Computed values

| compound | space group | method | result |
|---|---|---|---|
| Fe2MnGa | Fm-3m | optB86b-vdW | unit-cell volume (16 atoms) 179.8 Å³ |
| Ca4GaSn3 | Pmm2 | r2SCAN | volume of the unit cell (Z = 1) 235.0 Å³ |
| Ga4AlSb2As3 | R3m | PBEsol | volume of the conventional unit cell (hexagonal axes) 753.5 Å³; number of formula units Z 3 |
| CoNiW2Sb4 | P-3m1 | HSE06 | unit cell volume (Z = 1) 145.2 Å³ |
| MgZnSe2 | P-4m2 | r2SCAN | cell volume 97.69 Å³; number of formula units Z 1 |
| Zr2Sn3S7Se3 | P3m1 | MACE-MPA-0+D3(BJ) (machine-learned potential) | cell volume V (Z = 1) 341.3 Å³; volume per atom 22.75 Å³ |
| WSeTe | Pm | LDA | unit cell volume (12 atoms) 267.5 Å³; volume per atom 22.29 Å³ |
| CaFeIn | Imma | r2SCAN | cell volume (Z = 48) 3347 Å³ |